| crystal | symmetry | method | cross-section at the first peak of the O K edge by the Bethe-Salpeter equation [Mb] |
|---|---|---|---|
| RbH2I3O9 | P1 | the Bethe-Salpeter equation for an X-ray absorption spectrum (on r2SCAN's bands) | 3.41 |